First-principles data

Ca₃FeO₆Rh (R3̄c, rhombohedral)
functional: r2SCAN+U
mean Bader basin volume (Ca): 11.4 Å³
mean Bader basin volume (Fe): 8.8 Å³
mean Bader basin volume (Rh): 10.9 Å³
mean Bader basin volume (O): 12.7 Å³

Pt₉SnY₂ (P4/mmm, tetragonal)
functional: r²SCAN
mean Bader basin volume (Y): 12.1 Å³
mean Bader basin volume (Pt): 18.3 Å³
mean Bader basin volume (Sn): 13.6 Å³

BSeF (Pm)
functional: r2SCAN+rVV10
mean Bader basin volume (B): 4.8 Å³
mean Bader basin volume (Se): 26.1 Å³
mean Bader basin volume (F): 14.8 Å³

Ga₃Ni₄Pt (Pmma, orthorhombic)
functional: r²SCAN
mean Bader basin volume (Ni): 11.3 Å³
mean Bader basin volume (Pt): 17.7 Å³
mean Bader basin volume (Ga): 11.7 Å³

Ni₄Ta₂Zn₃ (P3̄m1, trigonal)
functional: r²SCAN
mean Bader basin volume (Ta): 13.8 Å³
mean Bader basin volume (Ni): 13.0 Å³
mean Bader basin volume (Zn): 12.2 Å³

O₆Sr₂TaTi (P4/mmm, tetragonal)
functional: r2SCAN+U
mean Bader basin volume (Sr): 16.1 Å³
mean Bader basin volume (Ti): 7.3 Å³
mean Bader basin volume (Ta): 9.1 Å³
mean Bader basin volume (O): 13.0 Å³

O₅SrTiV (C2/c, monoclinic)
functional: r2SCAN+U
mean Bader basin volume (Sr): 16.4 Å³
mean Bader basin volume (Ti): 6.9 Å³
mean Bader basin volume (V): 8.4 Å³
mean Bader basin volume (O): 14.4 Å³

Am₂C₃N₆ (C2/m, monoclinic)
functional: r²SCAN
mean Bader basin volume (Am): 18.6 Å³
mean Bader basin volume (C): 6.2 Å³
mean Bader basin volume (N): 16.0 Å³

Li₃ScSe₆Y₂ (C2/m, monoclinic)
functional: r²SCAN
mean Bader basin volume (Li): 4.0 Å³
mean Bader basin volume (Y): 14.8 Å³
mean Bader basin volume (Sc): 10.9 Å³
mean Bader basin volume (Se): 36.0 Å³

(SBr3)(AsF6) (P21/c)
functional: r2SCAN+rVV10
mean Bader basin volume (As): 5.0 Å³
mean Bader basin volume (S): 17.1 Å³
mean Bader basin volume (Br): 32.4 Å³
mean Bader basin volume (F): 14.9 Å³

CoIrSb₂ (P3̄m1, trigonal)
functional: r²SCAN
mean Bader basin volume (Co): 12.3 Å³
mean Bader basin volume (Ir): 20.4 Å³
mean Bader basin volume (Sb): 19.9 Å³

ErMo2SbO9 (C2/c)
functional: r²SCAN
mean Bader basin volume (Er): 12.3 Å³
mean Bader basin volume (Mo): 10.9 Å³
mean Bader basin volume (Sb): 22.2 Å³
mean Bader basin volume (O): 15.8 Å³

B₂O₆SnZn (R3̄, rhombohedral)
functional: r²SCAN
mean Bader basin volume (Zn): 8.8 Å³
mean Bader basin volume (Sn): 9.7 Å³
mean Bader basin volume (B): 1.5 Å³
mean Bader basin volume (O): 12.5 Å³

AlHO₃Sr₂ (I4mm, tetragonal)
functional: r²SCAN
mean Bader basin volume (Sr): 16.5 Å³
mean Bader basin volume (Al): 3.4 Å³
mean Bader basin volume (O): 14.0 Å³
mean Bader basin volume (H): 12.0 Å³

Ti₃V (Fm3̄m, cubic)
functional: r²SCAN
mean Bader basin volume (Ti): 15.3 Å³
mean Bader basin volume (V): 21.5 Å³

Al₄Mn₅Ti (P4/mmm, tetragonal)
functional: r²SCAN
mean Bader basin volume (Ti): 10.8 Å³
mean Bader basin volume (Mn): 16.3 Å³
mean Bader basin volume (Al): 12.2 Å³

Fe₂InSc₂ (C2/m, monoclinic)
functional: r²SCAN
mean Bader basin volume (Sc): 11.9 Å³
mean Bader basin volume (Fe): 19.6 Å³
mean Bader basin volume (In): 25.3 Å³

Ca2BN (C2/m)
functional: r2SCAN+rVV10
mean Bader basin volume (Ca): 17.7 Å³
mean Bader basin volume (B): 17.9 Å³
mean Bader basin volume (N): 18.4 Å³

Y2Au3Al (Fmmm)
functional: r²SCAN
mean Bader basin volume (Y): 15.3 Å³
mean Bader basin volume (Au): 28.4 Å³
mean Bader basin volume (Al): 11.4 Å³

CaGePd₃ (P4mm, tetragonal)
functional: r²SCAN
mean Bader basin volume (Ca): 13.6 Å³
mean Bader basin volume (Pd): 20.7 Å³
mean Bader basin volume (Ge): 16.9 Å³

AsFO₄Zr (C2/m, monoclinic)
functional: r²SCAN
mean Bader basin volume (Zr): 9.6 Å³
mean Bader basin volume (As): 7.7 Å³
mean Bader basin volume (O): 14.5 Å³
mean Bader basin volume (F): 13.7 Å³

CuPtRhZn (F4̄3m, cubic)
functional: r²SCAN
mean Bader basin volume (Rh): 15.4 Å³
mean Bader basin volume (Pt): 17.9 Å³
mean Bader basin volume (Cu): 10.2 Å³
mean Bader basin volume (Zn): 9.9 Å³

BiCoSe (Pmn2₁, orthorhombic)
functional: r²SCAN
mean Bader basin volume (Bi): 24.6 Å³
mean Bader basin volume (Co): 12.4 Å³
mean Bader basin volume (Se): 22.9 Å³

AcCuN₄Th₂ (Cmcm, orthorhombic)
functional: r²SCAN
mean Bader basin volume (Cu): 11.9 Å³
mean Bader basin volume (Ac): 23.0 Å³
mean Bader basin volume (Th): 18.5 Å³
mean Bader basin volume (N): 15.1 Å³